{"formula": "tetragonal MnK2Cl4Br2", "sg": "I4/mmm", "xc": "N12", "volume of the conventional unit cell (18 atoms) [Å³]": 493.7}